Simulation summary

Crystal	Space group	System	Functional	Longest distance from Y to its first shell of neighbours [Å]	Mean transverse strain [%]
K2YBiS4	P2/m	+0.75% uniaxial strain along [100]	DFT-HSE06	2.773	-0.191